Calculated properties

## La2Co2B3C (P1)
r2SCAN meta-GGA results
unit cell volume: 117.2 Å³
number of atoms in the cell: 8
volume per atom: 14.64 Å³